First-principles data

formula, symmetry, case, theory, remark, result
monoclinic barium yttrium indium oxide BaYInO4, P2_1/c, -, r²SCAN, -, heat of formation -2.88 eV per atom
cubic yttrium carbide Y4C3, I-43d, -, r²SCAN, -, surface energy for the energetically favored orientation and termination 1.29 J/m2
triclinic RbCdSbBr3Cl3, P1, [100] axis strained uniaxially by -1.6%, BLYP, -, cell volume per atom 39.4 Å3/atom
tetragonal Pb4HgS3Se2, I4/mmm, -, r²SCAN, -, ρ 7.814 g cm⁻³; average nearest-neighbor distance ⟨d_NN⟩ 2.746 Å; cell parameter a 4.300 Å; c 29.51 Å; average distance from the Hg site to its 6 nearest neighbors 2.920 Å
hexagonal W-Ir-Pd compound WIr2Pd, P-6m2, +0.75% biaxial strain in the (0001) plane, PBEsol, -, cell parameter a 2.775 Å; c 8.850 Å
monoclinic Sc6Si2AsSe3, C2/m, -, r²SCAN, -, average Sc Bader charge 1.63 e; average Si Bader charge -1.89 e; average As Bader charge -1.76 e; average Se Bader charge -1.41 e
tetragonal nickel iron sulfide NiFeS2, P-4m2, -, r²SCAN+rVV10, doubtful, bulk modulus 31 GPa
V5MoRh2, Amm2, -, r²SCAN, -, average V Bader charge 0.71 e; average Mo Bader charge -0.63 e; average Rh Bader charge -1.46 e